1. KAuO2 [Cmcm]: DFT (PBE) net moment 0.00 μB/formula unit